DFT results

r2SCAN meta-GGA gives NaSbSe2 (space group R-3m) a conventional cell volume (hexagonal axes, Z = 3) of 310.1 Å³ and a volume per atom of 25.84 Å³.

r2SCAN meta-GGA predicts that Y4Ru3Cu (space group P4/mmm) has a volume of the conventional unit cell (8 atoms) of 158.2 Å³.

r2SCAN meta-GGA gives BaPa2TiN5 (space group Immm) a unit cell volume of 263.9 Å³ and a number of atoms in the cell of 18.

MACE-MPA-0+D3(BJ) (machine-learned potential) gives HgO (space group P3_221) a volume of the conventional unit cell of 101.1 Å³ and a number of formula units Z of 3.

r2SCAN meta-GGA predicts that Pt3Cu2In (space group Cmmm) has a unit cell volume of 353.3 Å³, a number of formula units Z of 4 and a volume per atom of 14.72 Å³.

PET-OMAD-S (machine-learned potential) predicts that B2 LiMg (space group Pm-3m) has a unit cell volume (2 atoms) of 39.60 Å³ and a volume per atom of 19.80 Å³.

r2SCAN+rVV10 gives Au2ThBr4Cl2 (space group P4_2/mnm) a conventional cell volume (18 atoms) of 552.6 Å³ and a volume per atom of 30.70 Å³.

DFT (PBE) predicts that KMnF4 (space group P2_1/c) has a volume of the unit cell (12 atoms) of 192.5 Å³.